First-principles data

* orthorhombic NiPtB₂ (space group Pmn2₁): optB86b-vdW cell volume V (Z = 2) 77.84 Å³